Task: estimate the r²SCAN+U result for SrFeF$_5$ in C2/c.
Answer: mean onsite force constant of the strontium atoms 134 N/m, mean onsite force constant of the iron atoms 342 N/m and mean onsite force constant of the fluorine atoms 107 N/m

Task: estimate the DFT (r2SCAN) result for Nb$_3$VS$_6$ in P6$_3$22.
Answer: mean onsite force constant of the niobium atoms 325 N/m, mean onsite force constant of the vanadium atoms 171 N/m and mean onsite force constant of the sulfur atoms 193 N/m

Task: estimate the DFT (r2SCAN) result for CaLaAl3O7 in Cmm2.
Answer: mean onsite force constant of the calcium atoms 99 N/m, mean onsite force constant of the lanthanum atoms 187 N/m, mean onsite force constant of the aluminum atoms 481 N/m and mean onsite force constant of the oxygen atoms 256 N/m

Task: estimate the DFT (r2SCAN) result for MgNi$_3$B$_2$ in P6$_4$22.
Answer: mean onsite force constant of the magnesium atoms 91 N/m, mean onsite force constant of the nickel atoms 219 N/m and mean onsite force constant of the boron atoms 189 N/m

Q: What does DFT (r2SCAN) give for rhodium vanadate in Cmcm?
A: The mean onsite force constant of the rhodium atoms is 475 N/m, the mean onsite force constant of the vanadium atoms is 717 N/m and the mean onsite force constant of the oxygen atoms is 265 N/m.

Q: What does DFT (r2SCAN) give for MgZn$_2$TeO$_6$ in C2/c?
A: The mean onsite force constant of the magnesium atoms is 167 N/m, the mean onsite force constant of the zinc atoms is 191 N/m, the mean onsite force constant of the tellurium atoms is 738 N/m and the mean onsite force constant of the oxygen atoms is 240 N/m.

Task: estimate the DFT (r2SCAN) result for Mg$_2$ZnN$_2$ in C2/m.
Answer: mean onsite force constant of the magnesium atoms 173 N/m, mean onsite force constant of the zinc atoms 178 N/m and mean onsite force constant of the nitrogen atoms 219 N/m

Q: What does DFT (r2SCAN) give for Sr6AlIr2O12 in C2/m?
A: The mean onsite force constant of the strontium atoms is 113 N/m, the mean onsite force constant of the aluminum atoms is 231 N/m, the mean onsite force constant of the iridium atoms is 694 N/m and the mean onsite force constant of the oxygen atoms is 172 N/m.